Calculated properties

Within r2SCAN with HSE06's shift, amorphous 60.5SiO2·16.3B2O3·14GeO2·9.3SrO (remark: a learned potential made the glass) is found to have a calculated Tauc gap of 6.429 eV and a refractive index at 633 nm of 1.515.
Within r2SCAN with HSE06's shift, amorphous 95.3TiO2·4.7Ta2O5 (remark: a learned potential made the glass) is found to have a calculated Tauc gap of 4.056 eV and a refractive index at 633 nm of 2.427.
Within r2SCAN with HSE06's shift, amorphous (HfO2)0.79(ZrO2)0.21 (remark: a learned potential made the glass) is found to have a calculated Tauc gap of 5.304 eV and a refractive index at 633 nm of 2.108.
amorphous 79SiO2·21GeO2 was studied in r2SCAN with HSE06's shift (remark: a learned potential made the glass), where its calculated Tauc gap equals 5.975 eV and its refractive index at 633 nm equals 1.503.
amorphous 63HfO2·19.9Al2O3·17.1Ta2O5 was studied in r2SCAN with HSE06's shift (remark: a learned potential made the glass), where its calculated Tauc gap equals 5.004 eV and its refractive index at 633 nm equals 2.015.
amorphous Ge34Te29S37 was studied in r2SCAN with HSE06's shift (remark: a learned potential made the glass; this method failed a lab check: Tauc gap, between like materials), where its calculated Tauc gap equals 1.111 eV.
amorphous Ge27Si34Te39 was studied in r2SCAN with HSE06's shift (remark: a learned potential made the glass; this method failed a lab check: Tauc gap, between like materials), where its calculated Tauc gap equals 0.738 eV.
amorphous In5Ge34Te61 was studied in r2SCAN with HSE06's shift (remark: a learned potential made the glass; this method failed a lab check: Tauc gap, between like materials), where its calculated Tauc gap equals 0.436 eV.